Computed values

Cs2I6KNa3 in Cm, no. 8 was studied in MACE-MPA-0 (machine-learned potential), where its unit-cell volume (24 atoms) equals 1058 Å³.
AgCu2AsSe4 in P-42m was studied in AM05, where its unit-cell volume equals 162.3 Å³ and its number of formula units Z equals 1.
Within r2SCAN+rVV10, K3Sc3Zr2O10 in Ama2 is found to have a unit-cell volume of 1108 Å³, a number of atoms in the cell of 72 and a volume per atom of 15.39 Å³.
Rb2PbSnIBr5 in Pmmm was studied in DFT (PBEsol), where its unit-cell volume (10 atoms) equals 404.7 Å³ and its volume per atom equals 40.47 Å³.
Within DFT (r2SCAN), AlGeSb in P-3m1, no. 164 is found to have a unit-cell volume of 166.8 Å³ and a number of formula units Z of 2.
BrFISc in R3m, no. 160 was studied in SevenNet-l3i5+D3(BJ) (machine-learned potential), where its unit-cell volume (hexagonal axes, Z = 3) equals 274.3 Å³ and its volume per atom equals 22.86 Å³.
Within DFT (r2SCAN), TcAu2Tl5 in P3 is found to have a unit-cell volume (Z = 9) of 1885 Å³ and a volume per atom of 26.18 Å³.
Cu2HgO4Sn2 in Pmn21, no. 31 was studied in r2SCAN+rVV10, where its unit-cell volume (Z = 8) equals 969.8 Å³.
Hf3O in R-3c, no. 167 was studied in DFT (r2SCAN), where its unit-cell volume (hexagonal axes, Z = 6) equals 411.4 Å³.
Within r2SCAN+rVV10, A-type Eu2O3 in P-3m1 is found to have a unit-cell volume (5 atoms) of 70.80 Å³.
Within DFT (r2SCAN), AlBMg3N4 in P2/m, no. 10 is found to have a unit-cell volume of 211.3 Å³ and a number of atoms in the cell of 18.
Within PET-OMAD-S (machine-learned potential), AgHfZn4 in P6/mmm, no. 191 is found to have a unit-cell volume (6 atoms) of 93.08 Å³.
Within DFT (r2SCAN), Hg2MgO3 in Cmc21, no. 36 is found to have a unit-cell volume (24 atoms) of 369.8 Å³ and a volume per atom of 15.41 Å³.
NiSn3Zr5 in P63/mcm, no. 193 was studied in DFT (PBEsol), where its unit-cell volume equals 367.6 Å³ and its number of formula units Z equals 2.
Bi2S3Sb2Te3 in C2/m, no. 12 was studied in MACE-MPA-0+D3(BJ) (machine-learned potential), where its unit-cell volume equals 590.2 Å³ and its number of formula units Z equals 2.
ordered Si0.5Ge0.5 in R3m, no. 160 was studied in PET-OMat-S (machine-learned potential), where its unit-cell volume (hexagonal axes, 30 atoms) equals 658.9 Å³.
HfSe8Zr3 in P1, no. 1 was studied in DFT (PBEsol), where its unit-cell volume equals 271.2 Å³ and its number of formula units Z equals 1.
Within DFT (PBEsol), Be2S7Zn5 in R3m, no. 160 is found to have a unit-cell volume (hexagonal axes) of 747.9 Å³ and a number of atoms in the cell of 42.
Within DFT (r2SCAN), BaGa2PtZn in I-4m2, no. 119 is found to have a unit-cell volume (10 atoms) of 219.1 Å³ and a volume per atom of 21.91 Å³.
Within DFT (r2SCAN), Na2AgMgF6 in P21/c is found to have a unit-cell volume (20 atoms) of 249.6 Å³.
Within DFT (r2SCAN), MgN2Zn2 in P-3m1, no. 164 is found to have a unit-cell volume (Z = 1) of 54.35 Å³ and a volume per atom of 10.87 Å³.
Within DFT (PBE), Fe5P5Sr4 in Cmcm, no. 63 is found to have a unit-cell volume (56 atoms) of 1094 Å³.
CsMgH2F in P4/mmm was studied in DFT (PBEsol), where its unit-cell volume (Z = 1) equals 73.86 Å³.
CoRu2W in P4/mmm, no. 123 was studied in DFT (LDA), where its unit-cell volume equals 51.39 Å³ and its number of formula units Z equals 1.
FeLa2O6Zn in R-3, no. 148 was studied in r2SCAN+U, where its unit-cell volume (hexagonal axes) equals 359.7 Å³, its number of formula units Z equals 3 and its volume per atom equals 11.99 Å³.
Within DFT (r2SCAN), Au2In in P63/mmc is found to have a unit-cell volume (6 atoms) of 114.8 Å³.
Within DFT (r2SCAN), CsRbAu2 in Amm2 is found to have a unit-cell volume of 305.6 Å³, a number of atoms in the cell of 8 and a volume per atom of 38.20 Å³.
ruthenium monoboride (RuB) in Immm, no. 71 was studied in DFT (PBEsol), where its unit-cell volume equals 80.90 Å³ and its number of formula units Z equals 4.
CuInS3Sr in P21/m, no. 11 was studied in DFT (r2SCAN), where its unit-cell volume (Z = 2) equals 261.0 Å³ and its volume per atom equals 21.75 Å³.
Within r2SCAN+rVV10, Ga2GeO5 in P21/c is found to have a unit-cell volume of 388.5 Å³ and a number of atoms in the cell of 32.
Within r2SCAN+rVV10, Bi2Ni2S5 in C2/m, no. 12 is found to have a unit-cell volume of 1446 Å³ and a number of formula units Z of 8.
Within EAM (force field), Al2Ti in I41/amd, no. 141 is found to have a unit-cell volume of 398.4 Å³ and a number of atoms in the cell of 24.